r²SCAN run on KNb₂F₆ (Cc) finished: unit cell volume = 489.6 Å³, number of formula units Z = 4, volume per atom = 13.60 Å³